Calculated properties

Formula & Space group & Method & Polycrystalline shear wave velocity [km s⁻¹] & Debye temperature from elastic constants [K] \\
\hline
ordered TlBiTe$_{1.5}$Se$_{0.5}$ & Cm & PBEsol & 1.587 & 164.7 \\
RhPt$_3$ & Pm-3m & PET-OMAD-S (machine-learned potential) & 2.086 & 285.9 \\
AlBAs$_2$ & P-4m2 & PBEsol & 3.787 & 476.5 \\
ordered Sn$_{0.5}$Si$_{0.5}$C & P-4m2 & PBEsol & 4.711 & 661.8 \\
ordered Mg$_{0.25}$Zn$_{0.75}$O & Pm-3m & PBEsol & 3.674 & 573.8 \\
TlCd & P4/mmm & PBEsol & 0.698 & 80.65 \\
ordered Mg$_{0.5}$Zn$_{0.5}$Se & P-4m2 & PET-OMAD-S (machine-learned potential) & 2.124 & 245.4 \\
ordered NaBr$_{0.75}$Cl$_{0.25}$ & Pm-3m & PET-OMAD-S (machine-learned potential) & 2.061 & 232.5 \\